Compound  Space group  System  Method  Theoretical band-gap energy [eV]
(010) monoclinic BaSn5Te6 surface  #12  20.4 Å film  LDA  0.38
monoclinic C4H3N5O3  #14  -  HSE06  2.40